DFT results

Calculations on Ga<sub>2</sub>O<sub>3</sub>–SiO<sub>2</sub>–In<sub>2</sub>O<sub>3</sub>–ZnO glass (46.6 mol% Ga<sub>2</sub>O<sub>3</sub>, 36.6 mol% SiO<sub>2</sub>, 6.1 mol% In<sub>2</sub>O<sub>3</sub>, 10.7 mol% ZnO) with r2SCAN+rVV10 (remark: a learned potential made the glass) yield a high-frequency relative permittivity (ε<sub>∞</sub>) of 3.17 and an ε<sub>s</sub> of 9.00.